Simulation summary

BaMgAg [Fmmm] by r2SCAN -> cell volume 761.5 Å³, number of atoms in the cell 24
calcium ruthenium trioxide [I4/mcm] by r2SCAN -> cell volume (Z = 4) 229.9 Å³
titanium dioxide-II [Pbcn] by CHGNet 0.3.0+D3(BJ) (machine-learned potential) -> cell volume 123.9 Å³, number of formula units Z 4
MgCdSeS [P3m1] by r2SCAN+rVV10 -> cell volume 101.7 Å³, number of formula units Z 1, volume per atom 25.42 Å³
cesium tin chloride [Pnma] by rev-vdW-DF2 -> cell volume (Z = 4) 654.0 Å³
TaNb$_2$Mo$_3$ [Cmmm] by PBEsol -> cell volume (12 atoms) 195.6 Å³, volume per atom 16.30 Å³
manganese mononitride [I4/mmm] by r2SCAN -> cell volume (Z = 2) 36.87 Å³, volume per atom 9.217 Å³
lutetium oxychloride [R$\bar{3}$m] by r2SCAN+rVV10 -> cell volume (hexagonal axes) 328.9 Å³, number of atoms in the cell 18, volume per atom 18.27 Å³
InGa$_3$O$_6$ [R32] by SevenNet-l3i5 (machine-learned potential) -> cell volume (hexagonal axes) 650.3 Å³, number of formula units Z 6, volume per atom 10.84 Å³
HfMoN$_2$ [P$\bar{6}$m2] by r2SCAN -> cell volume (Z = 1) 43.61 Å³, volume per atom 10.90 Å³
SbI2 [C2/m] by r2SCAN+D3(BJ) -> cell volume 479.2 Å³, number of formula units Z 4, volume per atom 39.94 Å³
Pb$_2$MgFeO$_4$ [Pmmm] by PBEsol -> cell volume 112.3 Å³, number of formula units Z 1
CdZn$_{14}$Al [P$\bar{6}$m2] by r2SCAN+rVV10 -> cell volume (Z = 1) 238.4 Å³
PtCu$_3$ [Pmm2] by OFR2 -> cell volume (4 atoms) 49.96 Å³
Zn$_2$BeO$_3$ [Imm2] by HSE06 -> cell volume 119.5 Å³, number of atoms in the cell 12
Ta$_3$O$_7$Br [Cmcm] by r2SCAN -> cell volume 700.5 Å³, number of atoms in the cell 44
B2 RuAl [Pm-3m] by r2SCAN -> cell volume 26.67 Å³, number of formula units Z 1
Pb$_3$CdSe$_4$ [R$\bar{3}$m] by PET-OMAD-S (machine-learned potential) -> cell volume (hexagonal axes) 642.4 Å³, number of atoms in the cell 24
MgScB4 [Pmmm] by PET-OMAD-S (machine-learned potential) -> cell volume (Z = 1) 57.79 Å³, volume per atom 9.632 Å³
Tl$_2$Ga$_2$AlAs$_5$ [I$\bar{4}$m2] by r2SCAN+SOC -> cell volume 510.7 Å³, number of atoms in the cell 20
Hf2CAs [P63/mmc] by r2SCAN -> cell volume 126.7 Å³, number of atoms in the cell 8
Zr2NiPtGe2 [P-4m2] by r2SCAN -> cell volume (18 atoms) 327.7 Å³
PdAg$_2$Se [Cmcm] by r2SCAN -> cell volume 296.2 Å³, number of formula units Z 4
WC-type tantalum carbide by r2SCAN -> cell volume 22.99 Å³, number of formula units Z 1, volume per atom 11.49 Å³